DFT results

- a-Ni0.61Pt0.22B0.17: DFT (r2SCAN) (remark: a learned potential made the glass; not converged) thermopower at 300 K 1.0 μV/K